{"compound": "RhTe", "space_group": "P21/c", "method": "DFT (r2SCAN)", "C11 [GPa]": 173, "C12 [GPa]": 86.8, "C13 [GPa]": 83.8, "C22 [GPa]": 192, "C23 [GPa]": 77.4, "C33 [GPa]": 154}
{"compound": "perovskite ScVO₃", "method": "r²SCAN+U", "spacing between the uppermost valence band and the next one of like spin [eV]": 0.00}
{"compound": "Y2CuAgGa2", "space_group": "P3m1", "method": "DFT (r2SCAN)", "plasma energy [eV]": 3.73, "RMS Fermi velocity [×10⁵ m/s]": 5.36, "ρ·λ [×10⁻¹⁶ Ω m²]": 20.3, "lowest free-carrier plasma energy [eV]": 3.47, "largest intraband plasma frequency [eV]": 4.18, "figure of merit ρλ along the optimal transport axis [×10⁻¹⁶ Ω m²]": 14.0}
{"compound": "non-crystalline Al₂O₃", "system": "H in an interstitial position", "method": "hybrid DFT (HSE06)", "remark": "this method failed its lab check; a learned potential made the glass", "σ of ε(+1/0) − E_VBM over sites [eV]": 0.37, "σ of ε(0/-1) − E_VBM over sites [eV]": 0.29, "σ of ε(+1/-1) − E_VBM over sites [eV]": 0.21}
{"compound": "Cs₃Nb₂AsSe₁₁", "space_group": "No. 9", "system": "r2SCAN+rVV10 optimized structure", "method": "CAM-B3LYP", "calculated bandgap energy [eV]": 4.6}
{"compound": "Sb₂Se₂S", "space_group": "No. 160", "system": "p-type conduction", "method": "HSE06+SOC", "Seebeck coefficient at 900 K and a carrier concentration of 1e+18 cm⁻³ [μV/K]": 101, "Seebeck coefficient at 900 K and a carrier concentration of 1e+19 cm⁻³ [μV/K]": 450, "Seebeck coefficient at 900 K and a carrier concentration of 1e+20 cm⁻³ [μV/K]": 304, "Seebeck coefficient at 900 K and a carrier concentration of 1e+21 cm⁻³ [μV/K]": 131}
{"compound": "Sc-Pd-Ga compound Sc₃Pd₂Ga", "space_group": "No. 123", "method": "DFT (r2SCAN)", "average atomic basin volume of scandium from Bader analysis [Å³]": 11.3, "average atomic basin volume of palladium from Bader analysis [Å³]": 25.2, "average atomic basin volume of gallium from Bader analysis [Å³]": 24.9}
{"compound": "Ti-W-Ir compound Ti₃WIr₂", "space_group": "No. 123", "system": "(101) face, film 8.8 angstroms in thickness", "method": "DFT (PBEsol)", "WF [eV]": 4.2}